Simulation summary

Crystal  Symmetry  Method  Result
SrCaAuSb  F-43m, no. 216  HSE06  computed minimum vertical gap between the valence and conduction bands 0.72 eV; computed band gap including spin-orbit coupling 0.49 eV; computed E_g^dir (with SOC) 0.49 eV
As2TeS2  Cmc21  HSE06  computed minimum vertical gap between the valence and conduction bands 1.73 eV; computed band gap including spin-orbit coupling 1.61 eV